DFT results

Crystal & Symmetry & Method & Result \\
\hline
cubic WPd$_{12}$ & Im-3 & HSE06 hybrid DFT & unit cell volume 403.2 Å³; number of atoms in the cell 26 \\
CoIrPAs & Pmm2 & MACE-MPA-0 (machine-learned potential) & unit cell volume 117.0 Å³; number of atoms in the cell 8 \\
orthorhombic Rb$_3$AuSn$_4$ & Pmmn & r2SCAN meta-GGA & volume of the unit cell (16 atoms) 636.2 Å³; volume per atom 39.76 Å³ \\
hexagonal Y$_2$ReAl$_3$ & P6$_3$/mmc & r2SCAN meta-GGA & unit cell volume (Z = 2) 234.2 Å³ \\
Zr3Si3N8 & P-6 & PET-MAD-S 1.6 (machine-learned potential) & unit cell volume 189.5 Å³; number of formula units Z 1; volume per atom 13.54 Å³ \\
hexagonal NaTaS$_2$ & P6$_3$/mmc & r2SCAN meta-GGA & volume of the unit cell 144.9 Å³; number of formula units Z 2; volume per atom 18.11 Å³ \\
tetragonal Cs$_2$YbCl$_4$ & I4/mmm & r2SCAN meta-GGA & unit cell volume (14 atoms) 501.0 Å³ \\
WC-type NbN & P-6m2 & r²SCAN+rVV10 & conventional cell volume 21.62 Å³; number of formula units Z 1 \\
Al14Sb17 & R3m & r²SCAN+rVV10 & volume of the conventional unit cell (hexagonal axes, Z = 6) 5561 Å³ \\
rhombohedral CdInPSe & R3m & r2SCAN meta-GGA & unit cell volume (hexagonal axes) 326.3 Å³; number of formula units Z 3 \\
tetragonal RbAlTe$_2$ & I-42d & r2SCAN meta-GGA & volume of the unit cell (Z = 4) 606.2 Å³ \\
tetragonal AuAg$_2$Zn & P4/mmm & HSE06 hybrid DFT & conventional cell volume 67.29 Å³; number of formula units Z 1; volume per atom 16.82 Å³ \\
Li3TlCl6 & C2/m & r²SCAN+rVV10 & cell volume V (20 atoms) 424.0 Å³ \\
Hf4SSe7 & P3m1 & DFT-LDA & volume of the conventional unit cell 274.7 Å³; number of formula units Z 1 \\
CdI2-type hafnium disulphide & - & PBE+D3(BJ) & unit-cell volume 64.94 Å³; number of formula units Z 1 \\
tetragonal Sr$_2$MgWS$_6$ & I4/m & vdW-DF-C09 & volume of the conventional unit cell 431.1 Å³; number of formula units Z 2; volume per atom 21.55 Å³ \\
cubic AlSb (aluminium antimonide) & F-43m & r²SCAN+D3(BJ)-ATM+SOC & unit cell volume 232.9 Å³; number of atoms in the cell 8 \\
monoclinic Ge$_2$SnN$_4$ & Cc & DFT (PBEsol) & cell volume (Z = 4) 348.3 Å³ \\
tetragonal Ba$_5$Sb$_2$OSe & P4/mmm & r2SCAN meta-GGA & volume of the unit cell 336.3 Å³; number of formula units Z 1 \\
BiF$_6$Na & Fm$\bar{3}$m & rev-vdW-DF2 & volume of the conventional unit cell (Z = 4) 659.9 Å³ \\
tetragonal NbCuRhAl & P4mm & PET-OMat-S (machine-learned potential) & unit cell volume 57.86 Å³; number of atoms in the cell 4 \\
trigonal In$_3$GaSe$_4$ & P3m1 & MACE-MPA-0+D3(BJ) (machine-learned potential) & conventional cell volume (8 atoms) 231.6 Å³ \\
orthorhombic GaAlP$_2$ & Pmm2 & r2SCAN meta-GGA & unit cell volume 244.4 Å³; number of formula units Z 3 \\
RuAl2 & I4/mmm & r2SCAN meta-GGA & conventional cell volume (Z = 2) 82.23 Å³ \\